Simulation summary

Within r²SCAN, rhombohedral ScZrBeAl3 [#166] is found to have a calculated density of 3.75 g/cm³, an energy relative to competing phases of 34 meV per atom, an atomization energy per atom of 4.52 eV atom⁻¹ and a total DOS at the Fermi energy of 0.65 per eV per atom.

monoclinic RbAuBr3 [#12] was studied in r2SCAN+rVV10, where its electron density-of-states effective mass equals 1.05 m₀, its lightest principal electron mass equals 0.09 m₀, its energy separation to the next conduction band at the CBM equals 3.35 eV, its m*_DOS,h equals 0.83 m₀, its lowest hole effective mass in any crystal direction equals 0.20 m₀ and its largest principal effective mass of holes equals 1.56 m₀.